DFT results

According to r2SCAN, Ho3ScO6 (R-3, no. 148) has a strain at ultimate tensile strength (UTS) of 18 % and a σ_ideal (tension ∥ c) of 23.6 GPa.